At the DFT (r2SCAN) level, the (20-3) surface of Gd8Al7SiO24 [P-1] shows a surface formation energy of 1.5 J/m2.

At the DFT (r2SCAN) level, the (021) SmNpO<sub>4</sub> surface [#70] shows a surface formation energy of 0.7 J/m2.

According to DFT (PBEsol), the (100) surface of YIrZn [Cmcm] (4.1 Å film) has a surface formation energy of 1.5 J/m2.

According to DFT (r2SCAN), the (012) surface of BeB2O4 [Pc] has a surface formation energy of 1.4 J/m2.